DFT results

iron chromium nitride FeCr3N8 (P-6m2, No. 187) by r2SCAN (remark: the magnetic order is undecided) => magnetic moment 0.00 μB/formula unit
Ni2Pd3Au2O8 (P-1) by r2SCAN (remark: the magnetic order is undecided) => magnetic moment 2.00 μB/formula unit
manganese niobium arsenide MnNbAs2 (P-3m1, No. 164) by PBE (remark: another spin order may be lower) => magnetic moment 2.98 μB/formula unit
LuFe2 intermetallic (P63/mmc, No. 194) by r2SCAN => magnetic moment 3.83 μB/formula unit
lanthanum yttrium oxide La2YO3 (P-3m1, No. 164) by r2SCAN => magnetic moment 0.00 μB/formula unit
Bi7InSb8O32 (C2, No. 5) by r2SCAN => magnetic moment 0.00 μB/formula unit
GaSiSb (I41md, No. 109) by r2SCAN+rVV10 => magnetic moment 0.00 μB/formula unit
Bi2Ge2TeSe4 (P-3m1, No. 164) by r2SCAN+D4 => magnetic moment 0.00 μB/formula unit